Within r²SCAN+rVV10, a Zr₂Ni₂In(100) slab (space group Cmmm) (thickness t = 7.8 Å) is found to have a surface energy of 2.19 J/m2.